Calculated properties

r2SCAN+rVV10 predicts that orthorhombic Ca3GaSb3 (space group No. 62) has a hull distance of 2 meV atom⁻¹, a cohesion energy of 3.57 eV/atom, a N(EF) of 0.008 per eV per atom, a Sommerfeld constant without mass enhancement of 0.133 mJ/(mol K²), a ρ of 4.52 g/cm³ and a formation energy E_f calculated with spin–orbit coupling (SOC) of -0.991 eV/atom.
r²SCAN predicts that tetragonal La2MgGa (space group No. 123) has a hull distance of 53 meV atom⁻¹, a cohesion energy of 3.48 eV/atom, a N(EF) of 0.80 per eV per atom, a Sommerfeld constant without mass enhancement of 7.56 mJ/(mol K²) and a ρ of 5.30 g/cm³.